First-principles data

Al₂CS (R3m), ε_biax = -3% in the (0001) plane
functional: GGA-PBE
low-frequency dielectric constant: 11